Simulation summary

Ca2CdSnN (space group P4/mmm) was studied in DFT-r2SCAN, where its volume of the conventional unit cell (5 atoms) equals 108.2 Å³ and its volume per atom equals 21.64 Å³.
NaInTe₂ (sodium indium telluride) (space group I4/mcm) was studied in SCAN, where its volume of the conventional unit cell equals 501.1 Å³ and its number of formula units Z equals 4.
Within DFT (LDA), 3C-aluminum nitride is found to have a volume of the unit cell of 81.37 Å³ and a number of atoms in the cell of 8.
Na₂Mg₂PBi (space group P4mm) was studied in r2SCAN+D4, where its volume of the unit cell (6 atoms) equals 148.3 Å³ and its volume per atom equals 24.72 Å³.